DFT results

Calculations on Zr<sub>3</sub>InN (Pmmm) with DFT-r2SCAN yield a principal EFG component V<sub>zz</sub> at the In site of 13.3 ×10²¹ V/m², an asymmetry parameter of the electric field gradient at In of 0.17, a magnitude of the In quadrupole coupling constant of 249 MHz, a highest In NQR frequency of 41.3 MHz, a principal EFG component V<sub>zz</sub> at the N site of -2.56 ×10²¹ V/m² and an asymmetry parameter of the electric field gradient at N of 0.29.

With DFT-r2SCAN, we obtain for Ru4CuGa5 (P4/mmm) a principal EFG component V<sub>zz</sub> at the Cu site of -4.14 ×10²¹ V/m², an asymmetry parameter of the electric field gradient at Cu of 0.00, a magnitude of the Cu quadrupole coupling constant of 22.0 MHz and a highest Cu NQR frequency of 11.0 MHz.

With r2SCAN+U, we obtain for LiNiInF<sub>6</sub> (P4<sub>2</sub>nm) a principal EFG component V<sub>zz</sub> at the Li site of -0.038 ×10²¹ V/m², an asymmetry parameter of the electric field gradient at Li of 0.43, a magnitude of the Li quadrupole coupling constant of 0.037 MHz, a highest Li NQR frequency of 0.019 MHz, a principal EFG component V<sub>zz</sub> at the Ni site of -0.80 ×10²¹ V/m² and an asymmetry parameter of the electric field gradient at Ni of 0.27.

With DFT-r2SCAN, we obtain for La<sub>3</sub>AgIn<sub>3</sub>Ge<sub>2</sub> (P-62m) a principal EFG component V<sub>zz</sub> at the La site of 4.79 ×10²¹ V/m², an asymmetry parameter of the electric field gradient at La of 0.27, a magnitude of the La quadrupole coupling constant of 23.9 MHz, a highest La NQR frequency of 5.08 MHz, a principal EFG component V<sub>zz</sub> at the Ag site of -3.55 ×10²¹ V/m² and an asymmetry parameter of the electric field gradient at Ag of 0.00.